Sr5O3 in #11 | r²SCAN | cell volume V (Z = 6) 1247 Å³
Ru2WV3 in #123 | r2SCAN+SOC | unit cell volume (6 atoms) 82.24 Å³
GaW2Ti in #123 | GGA-PBEsol | cell volume (Z = 1) 60.97 Å³ | volume per atom 15.24 Å³
Tl4PbTe3 in I4/mcm | r2SCAN0 | cell volume 1065 Å³ | number of atoms in the cell 32 | volume per atom 33.29 Å³
AlGa6As6Sb in #160 | GGA-PBEsol | volume of the unit cell (hexagonal axes) 988.8 Å³ | number of formula units Z 3
CO2 in Fd-3m | GGA-PBE | volume of the conventional unit cell (Z = 8) 255.7 Å³
Sn2RbCsO3 in #166 | r2SCAN-L | unit cell volume (hexagonal axes) 525.2 Å³ | number of atoms in the cell 21
WHfAg2O6 in #146 | SevenNet-l3i5 (machine-learned potential) | unit cell volume (hexagonal axes) 430.9 Å³ | number of formula units Z 3
GaRhZrMg in #216 | r²SCAN | volume of the unit cell (16 atoms) 271.6 Å³
Mo10W4NbTa in #123 | HSE | volume of the unit cell 252.1 Å³ | number of formula units Z 1
Sc2CF2 in P-3m1 | r2SCAN+SOC | volume of the unit cell (5 atoms) 62.81 Å³
ZnSn2O5 in Pmn21 | HSE | cell volume V 190.9 Å³ | number of formula units Z 2 | volume per atom 11.93 Å³
Bi3GdCa4 in #188 | r²SCAN | unit cell volume 513.0 Å³ | number of formula units Z 2
Sn2VBaF8 in #2 | r²SCAN | unit cell volume (12 atoms) 195.5 Å³
Mg5CuO6 in C2/m | MACE-MPA-0 (machine-learned potential) | volume of the unit cell 232.7 Å³ | number of formula units Z 2
ZnMg3Si2O8 in #164 | MACE-MPA-0+D3(BJ) (machine-learned potential) | volume of the conventional unit cell 148.1 Å³ | number of formula units Z 1
Al3BN3Sb in #156 | r2SCAN+SOC | unit-cell volume (8 atoms) 104.1 Å³
SnFe3 in #221 | r²SCAN | cell volume V 55.96 Å³ | number of formula units Z 1
CuMg4Se5 in #71 | r²SCAN | unit-cell volume 394.7 Å³ | number of formula units Z 2 | volume per atom 19.74 Å³
V4CaO9 in #85 | r2SCAN+U | unit cell volume (Z = 2) 345.2 Å³ | volume per atom 12.33 Å³
Fe2TlNaS4 in #8 | PET-OMat-S (machine-learned potential) (remark: not the ground state) | unit-cell volume (16 atoms) 358.4 Å³
Y2NiB10 in Pbam | r²SCAN | conventional cell volume 253.5 Å³ | number of atoms in the cell 26
Pt3Er in #221 | optB86b-vdW | volume of the unit cell 67.40 Å³ | number of formula units Z 1
Se in #221 | r²SCAN | unit-cell volume (1 atom) 22.24 Å³